Simulation summary

According to LDA, InAg2Ca (Fm-3m) has a cell volume V of 318.1 Å³, a number of formula units Z of 4 and a volume per atom of 19.88 Å³.

According to r2SCAN, Sr2BiNbO6 (Amm2) has a unit cell volume of 460.9 Å³ and a number of atoms in the cell of 20.

According to MACE-MPA-0 (machine-learned potential), Ti2TaSi3 (Pmmm) has a volume of the unit cell (Z = 1) of 87.81 Å³.

According to PW91, TaPO5 (P4/nmm) has a cell volume V (14 atoms) of 170.0 Å³ and a volume per atom of 12.15 Å³.

At the r2SCAN level, ordered MgSe0.125S0.125Te0.75 (Pm) shows a unit cell volume of 499.1 Å³ and a number of atoms in the cell of 16.

According to r2SCAN+rVV10, Sn4Sc4Ba5NaRb (I4mm) has a cell volume V of 1192 Å³, a number of formula units Z of 2 and a volume per atom of 39.74 Å³.

According to r2SCAN, Ag2K2GeSe4 (Fddd) has a volume of the conventional unit cell of 2021 Å³ and a number of formula units Z of 8.

At the r2SCAN0 level, rock-salt CrN shows a cell volume of 71.28 Å³ and a number of formula units Z of 4.

According to PBEsol, LaAsO (Cmcm) has a cell volume V of 233.6 Å³, a number of atoms in the cell of 12 and a volume per atom of 19.47 Å³.

At the HSE06 level, Mg2ZnSn3O6 (Cm) shows a volume of the unit cell (24 atoms) of 397.9 Å³.

According to PBEsol, ZrTe2 (C2/m) has a unit-cell volume (Z = 4) of 308.1 Å³ and a volume per atom of 25.68 Å³.

At the HISS level, ordered Mg0.5Zn0.5Te (I-42d) shows a unit cell volume (16 atoms) of 495.5 Å³.